DFT results

Calculations on Fr5AuH4 (space group Immm) with r2SCAN+rVV10 yield a volume of the unit cell (20 atoms) of 724.6 Å³.
With DFT-PBEsol, we obtain for NbTaGe (space group Pnma, orthorhombic) a volume of the unit cell (Z = 4) of 200.5 Å³.
With DFT-PBEsol, we obtain for Ni (space group Fm-3m, cubic) a volume of the unit cell (4 atoms) of 41.55 Å³.
With DFT-r2SCAN, we obtain for ThHfCl8 (space group I-4m2, tetragonal) a volume of the unit cell (20 atoms) of 505.1 Å³.
With DFT-r2SCAN, we obtain for YScAl4N6 (space group Cm) a volume of the unit cell of 241.5 Å³ and a number of atoms in the cell of 24.
Calculations on Zn2CdTe3 (space group P3m1, trigonal) with DFT-PBE yield a volume of the unit cell (Z = 1) of 190.1 Å³.
With DFT-PBEsol, we obtain for Zr2HfN3 (space group P-3m1, trigonal) a volume of the unit cell (Z = 1) of 70.00 Å³.
Calculations on In2Te3 (space group I41md) with DFT (LDA) yield a volume of the unit cell (20 atoms) of 783.7 Å³.
With DFT-r2SCAN, we obtain for ZnRbCsO2 (space group Ima2, orthorhombic) a volume of the unit cell of 414.2 Å³ and a number of formula units Z of 4.
With r2SCAN+D3(BJ), we obtain for Ga6In6As2PSb9 (space group P1, triclinic) a volume of the unit cell (Z = 1) of 707.7 Å³ and a volume per atom of 29.49 Å³.
Calculations on Sc4Sn2N (space group I4/mmm) with r2SCAN+D3(BJ) yield a volume of the unit cell of 281.3 Å³ and a number of formula units Z of 2.
With RPBE, we obtain for V2SiGe3 (space group Amm2, orthorhombic) a volume of the unit cell of 177.9 Å³, a number of formula units Z of 2 and a volume per atom of 14.83 Å³.
With r2SCAN+D4, we obtain for Bi2GeTe4 (space group R-3m) a volume of the unit cell (hexagonal axes) of 688.6 Å³, a number of formula units Z of 3 and a volume per atom of 32.79 Å³.
With PET-MAD-S 1.6 (machine-learned potential), we obtain for V3Se (space group I-42m, tetragonal) a volume of the unit cell (32 atoms) of 434.0 Å³.
Calculations on Pb4Te3S (space group Pm-3m, cubic) with DFT-PBE yield a volume of the unit cell of 267.7 Å³ and a number of atoms in the cell of 8.
With DFT-PBE, we obtain for GeOHCl (space group Pmm2, orthorhombic) a volume of the unit cell of 64.32 Å³ and a number of atoms in the cell of 4.
Calculations on WMo2CrC4 (space group Amm2) with DFT-r2SCAN yield a volume of the unit cell (Z = 2) of 158.8 Å³ and a volume per atom of 9.925 Å³.
Calculations on TiO2-II (space group Pbcn) with DFT-r2SCAN yield a volume of the unit cell (Z = 4) of 122.6 Å³.
Calculations on SnAl4SiO10 (space group Amm2, orthorhombic) with DFT (LDA) yield a volume of the unit cell (32 atoms) of 315.4 Å³.
With HISS, we obtain for Cu2MgAu (space group P4/mmm, tetragonal) a volume of the unit cell (Z = 1) of 59.07 Å³.
With MACE-MPA-0 (machine-learned potential), we obtain for BiHgOS (space group C2, monoclinic) a volume of the unit cell (16 atoms) of 366.6 Å³ and a volume per atom of 22.91 Å³.
Calculations on NbLiO3 (space group P4mm, tetragonal) with MS0 yield a volume of the unit cell (5 atoms) of 63.05 Å³.
Calculations on YRhWO6 (space group P21) with DFT-r2SCAN yield a volume of the unit cell (18 atoms) of 250.6 Å³ and a volume per atom of 13.92 Å³.
Calculations on Zn4RbP2As (space group P4/mmm, tetragonal) with r2SCAN+SOC yield a volume of the unit cell of 170.4 Å³ and a number of formula units Z of 1.